Simulation summary

| Crystal | Space group | Case | Functional | Result | observed |
|---|---|---|---|---|---|
| Ca₂Au₃InGe₄ | #115 | - | r²SCAN | interband contribution to ε2 at 0.5 eV 64; interband contribution to ε2 at 0.75 eV 30; interband contribution to ε2 at 1 eV 23; interband contribution to ε2 at 1.25 eV 19; interband contribution to ε2 at 1.5 eV 15; interband contribution to ε2 at 2 eV 20 | - |
| cobalt oxyhydroxide (CoO₂H) | #60 | spin-unpolarized | r²SCAN+rVV10 | volumetric mass density 5.68 g/cc; E_coh per atom 4.54 eV/atom | CoO2H (R-3m): density = 4.6 g/cm³ |